DFT results

InAsS4 in #82; r2SCAN and r2SCAN+rVV10 (remark: signs depend on the cell's orientation); ions' part of the Pockels coefficient (r41) 2.59 pm/V; ions' part of the Pockels coefficient (r63) 1.09 pm/V; ions' part of the Pockels coefficient (r51) 1.47 pm/V; ions' part of the Pockels coefficient (r13) 0.64 pm/V
InGa2N3 in #36; HSE06; calculated least direct gap 2.16 eV; calculated band gap with spin-orbit coupling 2.16 eV
C10H7F3N2O2 in #4; r2SCAN+rVV10; hole mass (along a) 2.5 m_e; hole mass (along b) 4.4 m_e
FrCrF4 in #189; r2SCAN+U shifted to the HSE06 gap; refractive index at 589 nm (across c) 1.56; refractive index at 589 nm (along c) 1.55